Calculated properties

* cubic Pb₇In₈Sr₂₁ (111) surface in Fm3̄m, terminated by 3 Sr over 3 Sr and 3 Pb: r²SCAN work function 2.66 eV
* tetragonal PdBa₂ (102) surface in I4₁/amd: r²SCAN work function 2.37 eV
* δ′-LiAl3 in Pm-3m, (111) surface, ending in LiAl3 over LiAl3: r²SCAN work function 3.99 eV
* monoclinic NbZr₂C₂ (010) surface in C2/m: r²SCAN work function 3.73 eV
* Ba4Au3Si20 in Pm-3n, (100) surface, ending in 2 Si over 4 Si: r²SCAN work function 4.42 eV
* orthorhombic PtLaGe₂ (131) surface in Cmcm: r²SCAN work function 3.86 eV
* orthorhombic Zn₄Sr₃Ge₄ (100) surface in Immm, terminated by Zn4Sr3Ge4 over Zn4Sr3Ge4: r²SCAN work function 3.54 eV
* rhombohedral Mg₈Ca₃Sr (011̄2) surface in R3m, terminated by 6 Mg over 2 Ca: r²SCAN work function 3.75 eV